r2SCAN meta-GGA gives intermetallic Pt2AuZn (space group P4/mmm, #123) (remark: metallic, and in good metals electrons carry most of the heat) a K/G of 4.10, a longitudinal sound velocity of 3.87 km/s, a transverse wave speed c_T of 1.66 km/s, a Debye velocity of 1.88 km/s, a Debye characteristic temperature of 225 K and a κ_min of 0.65 W/m·K.